Calculated properties

DFT (r2SCAN) predicts that tetragonal Mo3Nb2 [I4/mmm] has a Nb 4d partial density of states at the Fermi level per eV per Nb atom of 0.37 and a Mo 4d partial density of states at the Fermi level per eV per Mo atom of 0.46.
DFT (r2SCAN) gives YScGa [P-62m] an Y 4d partial density of states at the Fermi level per eV per Y atom of 0.62, a Sc 3d partial density of states at the Fermi level per eV per Sc atom of 0.64, a Ga 4s partial density of states at the Fermi level per eV per Ga atom of 0.006 and a Ga 4p partial density of states at the Fermi level per eV per Ga atom of 0.25.
r2SCAN+rVV10 predicts that monoclinic In6Se7 [P2_1/m] has an In 5s partial density of states at the Fermi level per eV per In atom of 0.003, an In 5p partial density of states at the Fermi level per eV per In atom of 0.001 and a Se 4p partial density of states at the Fermi level per eV per Se atom of 0.004.
DFT (r2SCAN) gives tetragonal B2Ru5SbZr2 [P4/mbm] a Zr 4d partial density of states at the Fermi level per eV per Zr atom of 0.31, a Ru 4d partial density of states at the Fermi level per eV per Ru atom of 0.35, a B 2p partial density of states at the Fermi level per eV per B atom of 0.11, a Sb 5s partial density of states at the Fermi level per eV per Sb atom of 0.006 and a Sb 5p partial density of states at the Fermi level per eV per Sb atom of 0.071.
DFT (r2SCAN) gives cubic GaY [Pm-3m] an Y 4d partial density of states at the Fermi level per eV per Y atom of 0.45, a Ga 4s partial density of states at the Fermi level per eV per Ga atom of 0.057 and a Ga 4p partial density of states at the Fermi level per eV per Ga atom of 0.21.
DFT (r2SCAN) gives cubic PdPtScSn [F-43m] a Sc 3d partial density of states at the Fermi level per eV per Sc atom of 0.51, a Pd 4d partial density of states at the Fermi level per eV per Pd atom of 0.28, a Pt 5d partial density of states at the Fermi level per eV per Pt atom of 0.23, a Sn 5s partial density of states at the Fermi level per eV per Sn atom of 0.046 and a Sn 5p partial density of states at the Fermi level per eV per Sn atom of 0.42.
DFT (r2SCAN) gives Zr3Au2 [P4/mmm] a Zr 4d partial density of states at the Fermi level per eV per Zr atom of 1.05 and an Au 5d partial density of states at the Fermi level per eV per Au atom of 0.11.
DFT (r2SCAN) predicts that tetragonal Ag2LaZn2 [I4/mmm] has a La 5d partial density of states at the Fermi level per eV per La atom of 1.52, a La 4f partial density of states at the Fermi level per eV per La atom of 0.19, an Ag 4d partial density of states at the Fermi level per eV per Ag atom of 0.048 and a Zn 3d partial density of states at the Fermi level per eV per Zn atom of 0.007.
r2SCAN+U predicts that monoclinic Ag3Cl2F6Mn [C2/m] has an Ag 4d partial density of states at the Fermi level per eV per Ag atom of 0.64, a Mn 3d partial density of states at the Fermi level per eV per Mn atom of 0.040, a Cl 3p partial density of states at the Fermi level per eV per Cl atom of 0.66 and a F 2p partial density of states at the Fermi level per eV per F atom of 0.053.
DFT (r2SCAN) gives orthorhombic Au2La5Si2 [Cmce] a La 5d partial density of states at the Fermi level per eV per La atom of 1.08, a La 4f partial density of states at the Fermi level per eV per La atom of 0.098, an Au 5d partial density of states at the Fermi level per eV per Au atom of 0.066 and a Si 3p partial density of states at the Fermi level per eV per Si atom of 0.31.
DFT (r2SCAN) predicts that tetragonal CrGe2Ni9 [P4/mmm] has a Cr 3d partial density of states at the Fermi level per eV per Cr atom of 0.97, a Ni 3d partial density of states at the Fermi level per eV per Ni atom of 0.69, a Ge 4s partial density of states at the Fermi level per eV per Ge atom of 0.023 and a Ge 4p partial density of states at the Fermi level per eV per Ge atom of 0.14.
DFT (r2SCAN) gives Ba3Pd2Ag [R-3c] a Ba 5d partial density of states at the Fermi level per eV per Ba atom of 0.66, a Pd 4d partial density of states at the Fermi level per eV per Pd atom of 0.11 and an Ag 4d partial density of states at the Fermi level per eV per Ag atom of 0.036.
r2SCAN+rVV10 predicts that Y6Te3Se2S [C2/m] has an Y 4d partial density of states at the Fermi level per eV per Y atom of 0.51, a Te 5s partial density of states at the Fermi level per eV per Te atom of 0.005, a Te 5p partial density of states at the Fermi level per eV per Te atom of 0.058, a Se 4p partial density of states at the Fermi level per eV per Se atom of 0.029 and a S 3p partial density of states at the Fermi level per eV per S atom of 0.023.
DFT (r2SCAN) gives tetragonal Ge2LaMgNi [P4/nmm] a La 5d partial density of states at the Fermi level per eV per La atom of 0.34, a La 4f partial density of states at the Fermi level per eV per La atom of 0.067, a Ni 3d partial density of states at the Fermi level per eV per Ni atom of 0.56, a Ge 4s partial density of states at the Fermi level per eV per Ge atom of 0.035 and a Ge 4p partial density of states at the Fermi level per eV per Ge atom of 0.27.
DFT (r2SCAN) gives monoclinic Ca2Mg6Zn [C2/m] a Ca 3d partial density of states at the Fermi level per eV per Ca atom of 0.69 and a Zn 3d partial density of states at the Fermi level per eV per Zn atom of 0.004.
DFT (r2SCAN) predicts that tetragonal BaGe2PdPt [I-4m2] has a Ba 5d partial density of states at the Fermi level per eV per Ba atom of 0.47, a Pd 4d partial density of states at the Fermi level per eV per Pd atom of 0.33, a Pt 5d partial density of states at the Fermi level per eV per Pt atom of 0.41, a Ge 4s partial density of states at the Fermi level per eV per Ge atom of 0.058 and a Ge 4p partial density of states at the Fermi level per eV per Ge atom of 0.53.
DFT (r2SCAN) predicts that tetragonal AgAuGaMn [P-4m2] has a Mn 3d partial density of states at the Fermi level per eV per Mn atom of 0.28, an Ag 4d partial density of states at the Fermi level per eV per Ag atom of 0.036, an Au 5d partial density of states at the Fermi level per eV per Au atom of 0.061, a Ga 4s partial density of states at the Fermi level per eV per Ga atom of 0.055 and a Ga 4p partial density of states at the Fermi level per eV per Ga atom of 0.34.
DFT (r2SCAN) predicts that bcc Co has a Co 3d partial density of states at the Fermi level per eV per Co atom of 0.83.
DFT (r2SCAN) gives orthorhombic Hf5MgRu6 [Immm] a Hf 5d partial density of states at the Fermi level per eV per Hf atom of 0.27 and a Ru 4d partial density of states at the Fermi level per eV per Ru atom of 0.25.
DFT (r2SCAN) predicts that orthorhombic Au2Sr3Zn [Pnma] has a Sr 4d partial density of states at the Fermi level per eV per Sr atom of 0.63, an Au 5d partial density of states at the Fermi level per eV per Au atom of 0.041 and a Zn 3d partial density of states at the Fermi level per eV per Zn atom of 0.004.
DFT (r2SCAN) gives monoclinic Ga8Y3 [C2/m] an Y 4d partial density of states at the Fermi level per eV per Y atom of 0.44, a Ga 4s partial density of states at the Fermi level per eV per Ga atom of 0.014 and a Ga 4p partial density of states at the Fermi level per eV per Ga atom of 0.12.
DFT (r2SCAN) predicts that cubic PdPtSnY [F-43m] has an Y 4d partial density of states at the Fermi level per eV per Y atom of 0.47, a Pd 4d partial density of states at the Fermi level per eV per Pd atom of 0.29, a Pt 5d partial density of states at the Fermi level per eV per Pt atom of 0.28, a Sn 5s partial density of states at the Fermi level per eV per Sn atom of 0.044 and a Sn 5p partial density of states at the Fermi level per eV per Sn atom of 0.48.
DFT (r2SCAN) predicts that Sr2Pd6Ge [P-3m1] has a Sr 4d partial density of states at the Fermi level per eV per Sr atom of 0.24, a Pd 4d partial density of states at the Fermi level per eV per Pd atom of 0.13, a Ge 4s partial density of states at the Fermi level per eV per Ge atom of 0.060 and a Ge 4p partial density of states at the Fermi level per eV per Ge atom of 0.33.
r2SCAN+rVV10 gives monoclinic As4CaHfLa2 [P2/m] a Ca 3d partial density of states at the Fermi level per eV per Ca atom of 0.037, a La 5d partial density of states at the Fermi level per eV per La atom of 0.12, a La 4f partial density of states at the Fermi level per eV per La atom of 0.032, a Hf 5d partial density of states at the Fermi level per eV per Hf atom of 0.16, an As 4s partial density of states at the Fermi level per eV per As atom of 0.001 and an As 4p partial density of states at the Fermi level per eV per As atom of 0.11.